First-principles data

## Ti3VO7 (space group P1), random alloy
r2SCAN+U results
volume: 10.6 Å³ per atom

## a-Si36.9Sr3.6O23.8N35.7
r2SCAN+rVV10 results
remark: a learned potential made the glass; this method failed its lab check; its conductivities tend to be low
Allen-Feldman thermal conductivity at 300 K: 1.02 W/(m K)
thermal diffusivity at 300 K: 0.534 mm²/s

## K on top of BP(110)
DFT-r2SCAN results
interface energy: 0.938 J/m²

## intermetallic La2Cu3AgSn4 (space group P-4m2)
DFT-r2SCAN results
states at the Fermi level per eV per atom of its element (La 5d): 0.51
states at the Fermi level per eV per atom of its element (La 4f): 0.099
states at the Fermi level per eV per atom of its element (Cu 3d): 0.11
states at the Fermi level per eV per atom of its element (Ag 4d): 0.075
states at the Fermi level per eV per atom of its element (Sn 5s): 0.039
states at the Fermi level per eV per atom of its element (Sn 5p): 0.37

## Ni6Ge2B (space group P-62m)
DFT-r2SCAN results
plasma frequency: 4.14 eV
rms Fermi velocity: 3.79 ×10⁵ m/s
resistivity times mean free path: 11.2 ×10⁻¹⁶ Ω m²
lowest plasma frequency: 3.73 eV
highest plasma frequency: 4.84 eV
resistivity times mean free path along best axis: 8.26 ×10⁻¹⁶ Ω m²

## amorphous Ge17Se55S28
r2SCAN+rVV10 results
remark: a learned potential made the glass; this method failed its lab check; its conductivities tend to be low
Allen-Feldman thermal conductivity (100 K): 0.116 W/(m K)
Allen-Feldman thermal conductivity (150 K): 0.122 W/(m K)
Allen-Feldman thermal conductivity (200 K): 0.125 W/(m K)
Allen-Feldman thermal conductivity (250 K): 0.126 W/(m K)
Allen-Feldman thermal conductivity (400 K): 0.128 W/(m K)
Allen-Feldman thermal conductivity (500 K): 0.129 W/(m K)

## intermetallic PdNi2Sn (space group P4/mmm)
DFT-HSE06 results
elastic constant C33: 236.3 GPa
elastic constant C44: 92.70 GPa
Poisson's ratio (Hill average): 0.315

## cesium lithium iodide CsLiI2 (space group P4/nmm), -1.5% uniaxial strain along [001]
DFT-r2SCAN results
volume: 41.6 Å³ per atom

## MoP(0001)/BiGaO3(001) Schottky contact, fit 2
r2SCAN+rVV10 with HSE06 band edges results
remark: this method failed a lab check: a barrier's change between two metals on one substrate
electron barrier: 0.957 eV
hole barrier: 1.98 eV

## intermetallic Ba2Mg4CoPt (space group Amm2), Amm2 order with 44% unlike pairs
DFT-HSE06 results
net moment: 0.21 μB per atom

## PtSTe/ZrSSe vdW heterojunction
HSE06 with r2SCAN's spin-orbit shift results
remark: unreliable, as it has next to no gap
calculated lower sheet's gap: 1.376 eV
calculated upper sheet's gap: 1.230 eV

## Ag2Ba2F2SeTe (space group P4mm)
DFT-r2SCAN results
strongest Raman line: 70 cm-1
strongest Raman line percent of area: 44
strongest Raman line efficiency: 550 ×10⁻⁹ per cm per sr
total Raman efficiency: 1200 ×10⁻⁹ per cm per sr
mean electronic permittivity: 5.37